First-principles data

With SCAN, we obtain for Ni1 Pt2 Sc1 (space group P4/mmm) a magnetic moment of 0.64 μB/formula unit. With r²SCAN, we obtain for K2 Mg2 O4 Zn1 (space group C2/c) a net magnetic moment per formula unit of 0.00 μB. Calculations on O5 Sn3 Te1 (space group P1̄) with r2SCAN+rVV10 yield a total spin moment per formula unit of 0.00 μB. Calculations on Br1 Mo1 Se1 (space group F4̄3m) with r2SCAN+rVV10 yield a net moment of 0.00 μB per formula unit.